* AlTaO4 (Pbcn), Ta on Al's site, in the growth that favours it most: r²SCAN with HSE06 band edges (remark: further charges may be stable) formation energy E_f of the defect with charge +2 for a Fermi level at the top of the valence band -6.81 eV, formation energy E_f of the defect with charge +1 for a Fermi level at the top of the valence band -2.82 eV, formation energy E_f of the defect with charge -1 for a Fermi level at the top of the valence band 6.20 eV, formation energy E_f of the defect with charge -2 for a Fermi level at the top of the valence band 10.78 eV
* Y3CuGeS7 (P6_3), H interstitial defect, defect formation energy minimized over growth conditions: r²SCAN with HSE06 band edges formation energy E_f of the defect with charge +1 for a Fermi level at the top of the valence band 0.51 eV, formation energy E_f of the defect with charge -1 for a Fermi level at the top of the valence band 3.55 eV
* Cu3VTe3S (R3m), N-on-Te substitution, defect formation energy minimized over growth conditions: r²SCAN with HSE06 band edges (remark: further charges may be stable) formation energy E_f of the defect with charge 0 for a Fermi level at the top of the valence band 2.46 eV, formation energy E_f of the defect with charge -1 for a Fermi level at the top of the valence band 2.51 eV
* Cd3Se2S (Cc), S-on-Cd antisite defect, 4a (0.02, 0.42, 0.01), allowed μ_i giving the lowest defect ΔH_f: r²SCAN+rVV10 with HSE06 band edges formation energy E_f of the defect with charge +2 for a Fermi level at the top of the valence band 1.72 eV, formation energy E_f of the defect with charge +1 for a Fermi level at the top of the valence band 1.80 eV, formation energy E_f of the defect with charge 0 for a Fermi level at the top of the valence band 2.21 eV, formation energy E_f of the defect with charge -1 for a Fermi level at the top of the valence band 3.51 eV, formation energy E_f of the defect with charge -2 for a Fermi level at the top of the valence band 5.12 eV
* zinc-blende CdSe (F-43m), Se vacancy, defect formation energy minimized over growth conditions: r²SCAN+rVV10 with HSE06 band edges formation energy E_f of the defect with charge +2 for a Fermi level at the top of the valence band -0.34 eV, formation energy E_f of the defect with charge +1 for a Fermi level at the top of the valence band 1.10 eV, formation energy E_f of the defect with charge 0 for a Fermi level at the top of the valence band 1.72 eV, formation energy E_f of the defect with charge -1 for a Fermi level at the top of the valence band 3.58 eV, formation energy E_f of the defect with charge -2 for a Fermi level at the top of the valence band 5.65 eV
* Ag6W3O8(TeO3)4 (C2/c), Te vacancy, 8f (0.23, 0.37, 0.65), at equilibrium with the competing phases the host would decompose into: r²SCAN with HSE06 band edges formation energy E_f of the defect with charge +1 for a Fermi level at the top of the valence band 3.88 eV, formation energy E_f of the defect with charge 0 for a Fermi level at the top of the valence band 4.49 eV, formation energy E_f of the defect with charge -1 for a Fermi level at the top of the valence band 5.15 eV, formation energy E_f of the defect with charge -3 for a Fermi level at the top of the valence band 7.40 eV, formation energy E_f of the defect with charge -4 for a Fermi level at the top of the valence band 8.82 eV
* Ca4Ta2O9 (P2_1/c), Ta-on-Ca antisite defect, 2d (0.5, 0, 0.5), growth limit minimizing the defect's ΔH_f: r²SCAN with HSE06 band edges (remark: further charges may be stable) formation energy E_f of the defect with charge +3 for a Fermi level at the top of the valence band -12.46 eV, formation energy E_f of the defect with charge +2 for a Fermi level at the top of the valence band -7.77 eV, formation energy E_f of the defect with charge +1 for a Fermi level at the top of the valence band -2.91 eV, formation energy E_f of the defect with charge 0 for a Fermi level at the top of the valence band 2.06 eV, formation energy E_f of the defect with charge -2 for a Fermi level at the top of the valence band 13.36 eV
* monoclinic ZrO2 (P21/c), Er on Zr's site, in the growth that favours it most: r²SCAN with HSE06 band edges (remark: further charges may be stable) formation energy E_f of the defect with charge -1 for a Fermi level at the top of the valence band 2.60 eV